First-principles data

1. Ca2Pd5Cu2Ge (P4/mbm): DFT-r2SCAN calcium electric field gradient (Vzz) -1.46 ×10²¹ V/m², asymmetry parameter of the electric field gradient at Ca 0.22, Ca quadrupolar coupling constant CQ (absolute value) 1.44 MHz, highest-frequency Ca NQR line 0.307 MHz, copper electric field gradient (Vzz) -5.50 ×10²¹ V/m², asymmetry parameter of the electric field gradient at Cu 0.65
2. Ti4FeGe3 (I4/mcm): DFT-r2SCAN titanium electric field gradient (Vzz) -1.47 ×10²¹ V/m², asymmetry parameter of the electric field gradient at Ti 0.30, Ti quadrupolar coupling constant CQ (absolute value) 8.76 MHz, highest-frequency Ti NQR line 1.86 MHz, iron electric field gradient (Vzz) -6.30 ×10²¹ V/m², asymmetry parameter of the electric field gradient at Fe 0.00
3. alpha-cristobalite GeO2, O interstitial: DFT-HSE06 (remark: further charges may be stable) trap level Et − Ev (2+/1+) 0.74 eV, trap depth Ec − Et (2+/1+) 4.71 eV, trap level Et − Ev (1+/0) 1.70 eV, trap depth Ec − Et (1+/0) 3.74 eV, trap level Et − Ev (0/2-) 3.73 eV, trap depth Ec − Et (0/2-) 1.72 eV
4. LaY5Au6 (Cmmm): DFT-r2SCAN CIELAB lightness 72, CIELAB red-green coordinate a* 5, b* 2, chroma C* 6
5. ordered Mg0.5Zn0.5Se0.5S0.5 (P3m1, no. 156): DFT-r2SCAN (remark: signs depend on the cell's orientation) electro-optical coefficient r22 1.53 pm/V, electro-optical coefficient r13 0.61 pm/V, electro-optical coefficient r51 0.43 pm/V, electro-optical coefficient r33 -0.06 pm/V
6. In4La3Sr (P4/mmm, no. 123): DFT-r2SCAN reflectance at 450 nm 58 %, reflectance at 550 nm 65 %, reflectance at 633 nm 62 %, reflectance at 650 nm 61 %
7. junction between InGaAs (In fraction 0.375) and In0.9375Ga0.0625As0.125P0.875 grown on InP(110): HSE06+SOC conduction band offset of In0.9375Ga0.0625As0.125P0.875 with respect to In0.375Ga0.625As 0.262 eV, valence band offset of In0.375Ga0.625As with respect to In0.9375Ga0.0625As0.125P0.875 0.406 eV, theoretical band gap of In0.375Ga0.625As 0.575 eV, theoretical band gap of In0.9375Ga0.0625As0.125P0.875 1.243 eV
8. CIPS (CuInP2S6) (Cc): DFT-r2SCAN powder d_eff 5.45 pm/V, maximum SHG coefficient d for parallel pump and harmonic polarizations 8.40 pm/V, Miller δ 0.034 pm/V
9. GdNaO4Ti (Pbcm, no. 57): DFT-r2SCAN Gd quadrupolar coupling constant CQ (absolute value) 555 MHz, highest-frequency Gd NQR line 296 MHz, titanium electric field gradient (Vzz) 1.66 ×10²¹ V/m², asymmetry parameter of the electric field gradient at Ti 0.62, Ti quadrupolar coupling constant CQ (absolute value) 9.92 MHz, highest-frequency Ti NQR line 2.04 MHz
10. In0.3125Al0.6875As/InP on AlAs0.625Sb0.375(001): HSE06+SOC conduction band offset of InP with respect to In0.3125Al0.6875As -0.503 eV, valence band offset of In0.3125Al0.6875As with respect to InP 0.122 eV, theoretical band gap of In0.3125Al0.6875As 1.774 eV, theoretical band gap of InP 1.393 eV
11. Zn(0001) on SiO2(110) (rutile structure): r²SCAN+rVV10 interlayer distance at the interface 2.57 Å
12. C49 HfSi2 (Cmcm, no. 63), pressure: 16 GPa: DFT-PBEsol lowest optical-branch frequency at the BZ center (negative for an imaginary mode) 137.9 cm⁻¹